DFT results

Within PET-OMAD-S (machine-learned potential), TaNb (space group Cmmm, #65) is found to have a unit cell volume of 70.46 Å³ and a number of formula units Z of 2.

Within GFN1-xTB (tight binding), SiGe9 (space group Imm2, #44) is found to have a unit cell volume of 482.3 Å³ and a number of formula units Z of 2.

Within PBEsol, 1T-PdSe2 (space group P-3m1, #164) is found to have a unit cell volume (Z = 1) of 57.54 Å³.

Within r2SCAN, C40 CrSi2 is found to have a unit cell volume of 104.3 Å³, a number of formula units Z of 3 and a volume per atom of 11.59 Å³.

Within PBEsol, Ca4BiTeSBr (space group I-4m2, #119) is found to have a unit cell volume (Z = 2) of 460.3 Å³.

ordered Pd2Al1.5Ga1.5 (space group Pc, #7) was studied in PBEsol, where its unit cell volume equals 317.1 Å³ and its number of atoms in the cell equals 20.

Within r2SCAN, Bi2ScAlO6 (space group P4/mmm, #123) is found to have a unit cell volume (Z = 1) of 119.0 Å³.

Within r2SCAN+U, La2BiFe3O9 (space group P3c1) is found to have a unit cell volume of 366.9 Å³, a number of atoms in the cell of 30 and a volume per atom of 12.23 Å³.

VTa2Si2 (space group P4/mbm, #127) was studied in MACE-MPA-0 (machine-learned potential), where its unit cell volume (Z = 2) equals 146.2 Å³.

Rb2CoPdCl6 (space group P4/mmm) was studied in r2SCAN+U+rVV10, where its unit cell volume equals 238.7 Å³ and its number of formula units Z equals 1.

wurtzite ZnTe (space group P63mc) was studied in Stillinger-Weber (force field), where its unit cell volume (Z = 2) equals 113.5 Å³.

calcite-type ZnCO3 was studied in r2SCAN+rVV10, where its unit cell volume (hexagonal axes, 30 atoms) equals 277.2 Å³ and its volume per atom equals 9.240 Å³.

Within HSE06+D3, LaMg2I7 (space group Cmcm) is found to have a unit cell volume of 1389 Å³, a number of atoms in the cell of 40 and a volume per atom of 34.72 Å³.

InAl5N5As (space group Cm, #8) was studied in PBEsol, where its unit cell volume equals 307.4 Å³, its number of atoms in the cell equals 24 and its volume per atom equals 12.81 Å³.

Within r2SCAN+rVV10, La3SbS3 (space group P2_13, #198) is found to have a unit cell volume of 733.9 Å³ and a number of formula units Z of 4.

Within r2SCAN, Ni5SnSi (space group P4/mmm, #123) is found to have a unit cell volume (Z = 1) of 86.45 Å³.